At the r2SCAN+U, with Eu²⁺ and U = 5 eV level, Eu2Rh3Au in R-3m shows a band gap with the 4f electrons by r2SCAN+U of 0.00 eV.